Simulation summary

chromium monoarsenide in Pnma, no. 62 / PBE / unit cell volume: 127.4 Å³ / number of atoms in the cell: 8
Al3Zn2Sn in P4/mmm, no. 123 / r²SCAN+SOC / unit cell volume: 104.9 Å³ / number of formula units Z: 1
Sc3CoNi2 in P4/mmm, no. 123 / BEEF-vdW / unit-cell volume: 94.73 Å³ / number of atoms in the cell: 6
calcium metavanadate in C2/m, no. 12 / PBEsol / unit cell volume: 265.9 Å³ / number of atoms in the cell: 18
Ir2Al2Ge in P-3m1, no. 164 / BEEF-vdW / conventional cell volume (Z = 1): 80.24 Å³ / volume per atom: 16.05 Å³
skutterudite LaRu4P12 / PBE0 / unit cell volume (Z = 2): 518.2 Å³ / volume per atom: 15.24 Å³
MgHgSe2 in Pm, no. 6 / HSE06 / conventional cell volume: 111.3 Å³ / number of formula units Z: 1
SnCSi in Cm, no. 8 / PBEsol / cell volume V (12 atoms): 198.9 Å³ / volume per atom: 16.58 Å³
CaCu5-type lanthanum pentanickel in P6/mmm, no. 191 / r2SCAN / unit cell volume (6 atoms): 83.76 Å³
WMoS3Se in P3m1, no. 156 / LDA / unit-cell volume: 105.3 Å³ / number of formula units Z: 1
Rb2PdCl3I in Amm2, no. 38 / PET-OMat-S (machine-learned potential) / unit cell volume (Z = 2): 518.7 Å³
BaTi10Ga26O5 in I4/mmm, no. 139 / r2SCAN / conventional cell volume (Z = 2): 1257 Å³ / volume per atom: 14.96 Å³
In2AlSb2As in P3m1, no. 156 / PET-OMat-S (machine-learned potential) / conventional cell volume (6 atoms): 191.9 Å³
Ta4Ni in I4/m / MACE-MPA-0 (machine-learned potential) / unit-cell volume (Z = 2): 167.0 Å³
RbLaF4 in Pnma, no. 62 / r2SCAN / cell volume: 402.7 Å³ / number of atoms in the cell: 24 / volume per atom: 16.78 Å³
C9H7As3 in P-1, no. 2 / rVV10 / volume of the conventional unit cell (38 atoms): 516.7 Å³
TaIrNiAl in R3m / HSE06 / volume of the unit cell (hexagonal axes): 170.9 Å³ / number of formula units Z: 3
Zr4Co7Ge6 in Im-3m / PET-OMAD-S (machine-learned potential) / unit cell volume (34 atoms): 471.0 Å³
BaMgIn2Ge in Imm2, no. 44 / PBEsol / volume of the conventional unit cell: 267.1 Å³ / number of formula units Z: 2 / volume per atom: 26.71 Å³
HfSnO4 in P4/nbm, no. 125 / r2SCAN / conventional cell volume (12 atoms): 132.8 Å³
elemental ruthenium in Im-3m, no. 229 / LDA / cell volume: 27.22 Å³ / number of atoms in the cell: 2
Sr3LaAsTe2Se in R3m, no. 160 / r²SCAN+rVV10 / unit-cell volume (hexagonal axes): 799.9 Å³ / number of formula units Z: 3
LuZnFeO4 in C2/m / HSE06 / volume of the conventional unit cell: 340.5 Å³ / number of atoms in the cell: 28 / volume per atom: 12.16 Å³
In2SbAs in I-42d, no. 122 / PET-MAD-S 1.6 (machine-learned potential) / volume of the conventional unit cell: 504.0 Å³ / number of atoms in the cell: 16